Calculated properties

formula, space group, case, functional, remark, electron band mass [m₀]
tetragonal Al2SnTe, "I-42d, tetragonal", -, DFT-PBEsol, doubtful, 0.17
trigonal WMo2Se4Te2, "P3m1, trigonal", +3.6% uniaxial deformation along [11-20], rev-vdW-DF2, -, 0.70
monoclinic SrBiCuS3, "P21/m, monoclinic", -, DFT-r2SCAN, -, 0.51
Mg2Zn8Se2Te5S3, Pm, -, DFT (LDA), -, 0.11
C8H18S2Te, C2/c, -, r2SCAN+rVV10, -, 1.90
monoclinic Na3Sr2TcO6, "C2/m, monoclinic", -, DFT-r2SCAN, -, 36.00
C10H16O2, P21, -, r2SCAN+rVV10, -, 10.00
monoclinic Ba3SiSe2S2O, "Cm, monoclinic", -, AK13, doubtful, 1.00